First-principles data

* monoclinic lanthanum hafnium oxide (La2HfO5) (C2/c, No. 15): r2SCAN meta-GGA unit-cell volume (32 atoms) 487.0 Å³
* rhombohedral Li-Zn-Al compound Li2ZnAl2 (R-3m, No. 166): r2SCAN meta-GGA unit-cell volume (hexagonal axes, 15 atoms) 225.3 Å³
* tetragonal Ba-Au-Zn-In compound Ba2Au3ZnIn4 (P-4m2, No. 115): r2SCAN meta-GGA unit-cell volume (10 atoms) 261.6 Å³
* Pt2In (P-1): HSE06 hybrid DFT unit-cell volume (6 atoms) 99.91 Å³
* tetragonal scandium rhodium silver boride (Sc2Rh4Ag2B) (I4/mmm, No. 139): MACE-MPA-0 (machine-learned potential) unit-cell volume (Z = 2) 274.9 Å³
* monoclinic La-Zn-Ga compound La8Zn2Ga (C2/m, No. 12): r2SCAN meta-GGA unit-cell volume 689.5 Å³, number of formula units Z 2
* AgCuAl (I4mm): PET-OMAD-S (machine-learned potential) unit-cell volume 84.65 Å³, number of atoms in the cell 6
* hexagonal hafnium niobium aluminum carbide (HfNbAlC) (P63mc, No. 186): DFT (PBE) unit-cell volume 124.4 Å³, number of atoms in the cell 8